Simulation summary

r2SCAN meta-GGA predicts that YCuP2 in P4/nmm (remark: In frozen waves, with the same functional and other k-points, the mode nearest to the one at 170i cm⁻¹ lies at 191i, so that frequency is doubtful) has a % change in a per 1% change in cell volume of 0.32 and a Δc/c0 in percent at a ΔV/V0 of 1% of 0.36.